Computed values

Calculations on AlRh2Ta (I4/mmm) with r²SCAN yield an absorption of a small sphere in water (400 to 700 nm) of 8.6 μm²/μm³ and an absorption of a small sphere in water (700 to 1350 nm) of 4.1 μm²/μm³.